Calculated properties

Task: estimate the DFT-PBEsol result for Sc4Sb4SeS3 (I4mm, no. 107).
Answer: unit-cell volume 514.1 Å³ and number of formula units Z 2

Task: estimate the PET-MAD-S 1.6+D3(BJ) (machine-learned potential) result for Cd2MgCaSe4 (P2/m, no. 10).
Answer: unit-cell volume 181.5 Å³ and number of atoms in the cell 8

Q: What does DFT-PBEsol give for YSeS (P4/nmm, no. 129)?
A: The unit-cell volume (Z = 2) is 123.1 Å³.

Task: estimate the DFT-PBE result for Ba3Hf3Al2N2 (P-4m2).
Answer: unit-cell volume 237.9 Å³, number of atoms in the cell 10 and volume per atom 23.79 Å³

Q: What does DFT-PBEsol give for Ca3Pt4Ga2 (C2/m)?
A: The unit-cell volume is 370.0 Å³ and the number of atoms in the cell is 18.

Task: estimate the SevenNet-0 (machine-learned potential) result for NaCuHgGeSSe3 (P1, no. 1).
Answer: unit-cell volume (Z = 1) 207.6 Å³

Q: What does DFT-PBEsol give for Cu2InSn (Amm2, no. 38)?
A: The unit-cell volume (Z = 2) is 139.6 Å³.

Q: What does optB86b-vdW give for CuBi (Pmma, no. 51)?
A: The unit-cell volume is 173.8 Å³, the number of formula units Z is 4 and the volume per atom is 21.73 Å³.

Q: What does DFT-r2SCAN give for epsilon-Cu3Sn (Pmmn, no. 59)?
A: The unit-cell volume (8 atoms) is 112.2 Å³.

Task: estimate the DFT-HSE06 result for Ag2SnTeO6 (R3, no. 146).
Answer: unit-cell volume (hexagonal axes, 30 atoms) 421.6 Å³ and volume per atom 14.05 Å³

Task: estimate the DFT-r2SCAN result for Hf2Nb2CN2 (Imm2, no. 44).
Answer: unit-cell volume 180.0 Å³, number of formula units Z 2 and volume per atom 12.85 Å³

Task: estimate the PET-OMAD-S (machine-learned potential) result for Na2AuGaF6 (C2/m, no. 12).
Answer: unit-cell volume 290.5 Å³ and number of formula units Z 2